Calculated properties

We ran r2SCAN on Ca$_5$Mg$_4$N$_6$ (C2/m, No. 12) and found that its volume of the unit cell is 429.9 Å³, its number of atoms in the cell is 30 and its volume per atom is 14.33 Å³.

When cubic rubidium trifluorozincate is calculated with SevenNet-0 (machine-learned potential), the volume of the unit cell (Z = 1) is 73.51 Å³.